First-principles data

- Cs3AuI2 [#139]: r²SCAN minimum optical phonon frequency ω_min at the Γ point (imaginary modes negative) 15.23 cm-1
- K2Sn2O3 [#155]: r2SCAN+rVV10 mass per unit volume 4.16 g/cc, E_hull (compound itself excluded from the hull) 8 meV per atom, E_coh per atom 4.10 eV per atom [lab value: K2Sn2O3 (rhombohedral, R-3m): density 3.98 g/cm³]